Calculated properties

## GeIrO4 in Cmmm
DFT (r2SCAN) results
conventional cell volume: 121.1 Å³
number of formula units Z: 2

## trigonal Nb₃Mn₈Zn in P3m1, no. 156
PET-OMat-S (machine-learned potential) results
volume of the unit cell: 154.7 Å³
number of atoms in the cell: 12

## orthorhombic Y₃Sc₂InN₆ in Cmmm, no. 65
r²SCAN+D3(BJ)-ATM results
volume of the unit cell: 318.0 Å³
number of atoms in the cell: 24
volume per atom: 13.25 Å³

## hexagonal AlCo₃ in P-6m2, no. 187
MACE-MPA-0 (machine-learned potential) results
volume of the unit cell: 46.76 Å³
number of atoms in the cell: 4

## Cu2TlAlOSe3 in P1
SevenNet-0 (machine-learned potential) results
unit cell volume: 167.1 Å³
number of formula units Z: 1

## tetragonal Hg₃S₂Se in I-4m2, no. 119
PBE+D3(BJ) results
conventional cell volume (12 atoms): 328.0 Å³
volume per atom: 27.34 Å³

## HfTi3N4 in Pmm2
MACE-MPA-0 (machine-learned potential) results
volume of the conventional unit cell (8 atoms): 80.49 Å³

## CsRu3O6 in P21/m
DFT (r2SCAN) results
volume of the unit cell: 332.2 Å³
number of formula units Z: 2